Simulation summary

We ran MACE-MPA-0 (machine-learned potential) on Zr3MoAl2N2 [P3m1] and found that its c44 is 81.48 GPa, its VRH Poisson's ratio is 0.281, its longitudinal wave velocity of the polycrystalline aggregate is 6.218 km s⁻¹, its polycrystalline shear wave velocity is 3.433 km s⁻¹ and its elastic Debye temperature θ_D is 455.1 K.